Computed values

- TiMnRh4Zn2 (space group #123): r2SCAN+SOC magnetocrystalline anisotropy energy per unit volume 0.70 MJ/m³, magnetocrystalline anisotropy energy 0.48 meV per magnetic atom
- SnSb2 (space group #164): DFT-PBEsol ρ_calc 7.08 g/cm3, formation energy ΔEcp relative to the most competing phases 28 meV atom⁻¹, electronic DOS g(EF) 0.54 per eV per atom
- ZnN6 (space group C2), -0.8% biaxial strain in the (001) plane: DFT (r2SCAN) strain energy 0.285 meV atom⁻¹, average of the two in-plane principal stresses (tension taken as positive) -0.404 GPa
- amorphous Si oxynitride with 66% N: r2SCAN+rVV10 (remark: a learned potential made the glass) optical relative permittivity ε_opt 3.49, static dielectric constant ε0 7.13
- 4H-copper (space group #194): PET-OMAD-S (machine-learned potential) arithmetic mean of the Voigt and Reuss shear moduli 53.14 GPa, polycrystalline Young's modulus (Hill) 142.8 GPa, energy relative to fcc 3.58 meV atom⁻¹, polycrystalline Poisson's ratio ν (Hill average) 0.344, isotropic aggregate VP 4.891 km s⁻¹, transverse acoustic velocity vT in polycrystalline form 2.388 km s⁻¹ [expt.: Cu (Fm-3m): longitudinal speed of sound 5.01 km/s (298 K), transverse speed of sound 2.26 km/s (polycrystal, 293 K); Cu (fcc, Fm-3m): shear modulus 48.3 GPa; Cu (phase not stated): Young's modulus 117 GPa (75 K), Poisson's ratio 0.34 (298 K, approximate, includes dilute alloys)]
- SrAl4O7(100) with an InSe(0001) [P-6m2] overlayer: r2SCAN+rVV10 with HSE06 band edges Ev(InSe) - Ev(SrAl4O7) 0.878 eV, Ec(InSe) - Ec(SrAl4O7) -3.61 eV
- Mg2Ni3Si (space group R-3m), (10-11) surface, ending in half a plane of Ni over Mg: DFT (r2SCAN) mean in-plane tensile surface stress 1.3 N/m
- Co4Ni8Cu (space group C2/m), (100) surface, 3.9 Å film: DFT-PBEsol net magnetization 1.03 μB/atom
- Cu2ScAlO4 (space group #12): DFT (r2SCAN) net magnetization 0.00 μB/atom
- Ba2Pa2O7 (space group Imma): DFT (r2SCAN) energy above hull (E_hull) 0.0 meV atom⁻¹, cohesive energy 7.03 eV per atom, ρ_calc 7.21 g/cm3, formation energy with SOC -3.715 eV per atom
- Sr2Sc2Si2O (space group I4/mmm): DFT (r2SCAN) V/N 22.4 Å³ per atom
- YSc3C2S2 (space group P3m1): DFT (r2SCAN) shear modulus 89.9 GPa, elastic modulus 218 GPa, negative ratio of transverse to axial strain 0.21, ρ_calc 3.97 g/cm3, bulk modulus (K) 127 GPa, universal anisotropy index (5G_V/GR + KV/KR − 6) 0.05